Computed values

cubic Al1 Mn2 Mo1 (space group #225); r²SCAN; magnetic moment per formula unit 5.34 μB